First-principles data

r2SCAN+rVV10 run on AlGaAs2(100) (P-4m2) [zincblende (110)]/InGaAs2(100) (P-4m2) [zincblende (110)] heterojunction (remark: not checked against measurements) finished: valence band offset ΔEv (positive if lower in InGaAs2) = -0.40 eV, conduction band offset ΔEc (positive if lower in InGaAs2) = 0.73 eV
r2SCAN+rVV10 with HSE06 band edges run on MgO(100) (Fm-3m)/ZnSnSb2(100) (I-42d) heterojunction finished: valence band offset ΔEv (positive if lower in ZnSnSb2) = -1.71 eV, conduction band offset ΔEc (positive if lower in ZnSnSb2) = 4.62 eV
r2SCAN+rVV10 with HSE06 band edges run on ZnSe(110) (F-43m)/CuBr(110) (F-43m) heterojunction (remark: not checked against measurements) finished: valence band offset ΔEv (positive if lower in CuBr) = -0.38 eV, conduction band offset ΔEc (positive if lower in CuBr) = -0.23 eV
r2SCAN+rVV10 with HSE06 band edges run on TiO2(101) (I41/amd)/InP(110) (F-43m) heterojunction finished: valence band offset ΔEv (positive if lower in InP) = -1.82 eV, conduction band offset ΔEc (positive if lower in InP) = 0.387 eV
r2SCAN+rVV10 with HSE06 band edges run on R-3m Sr2NI(10-14) on I-42d CuInSe2(110), fit 2 finished: valence band offset ΔEv (positive if lower in CuInSe2) = -0.597 eV, conduction band offset ΔEc (positive if lower in CuInSe2) = 1.46 eV
r2SCAN+rVV10 with HSE06 band edges run on CrN(100) (Fm-3m)/ZnSiAs2(101) (I-42d) heterojunction finished: valence band offset ΔEv (positive if lower in ZnSiAs2) = -0.247 eV, conduction band offset ΔEc (positive if lower in ZnSiAs2) = -0.322 eV
r2SCAN+rVV10 with HSE06 band edges run on Imma Zn2SnO4(100) [spinel (110)] on F-43m SiC(110) finished: valence band offset ΔEv (positive if lower in SiC) = -0.266 eV, conduction band offset ΔEc (positive if lower in SiC) = 0.326 eV
r2SCAN+rVV10 with HSE06 band edges run on F-43m CuCl(110) on P42/mnm MgF2(110) finished: valence band offset ΔEv (positive if lower in MgF2) = 5.41 eV, conduction band offset ΔEc (positive if lower in MgF2) = -1.86 eV